{"formula": "BiSb3Te3S3", "sg": "#8", "xc": "r²SCAN+rVV10", "computed band gap of the free-standing monolayer [eV]": 1.02}